SrY3Rh8 in R3m by DFT-r2SCAN => D(EF) 0.54 per eV per atom
ZnPd2RhSc4 in R-3m by DFT-r2SCAN => D(EF) 0.56 per eV per atom